Crystal & Symmetry & Functional & Result \\
\hline
cubic K$_2$AgNiF$_6$ & Fm$\bar{3}$m, cubic & PBE & total spin moment 1.0 μB/formula unit \\
orthorhombic Ba$_2$Co$_4$Ge$_5$ & Cmcm, orthorhombic & PBE & total spin moment per formula unit 0.00 μB \\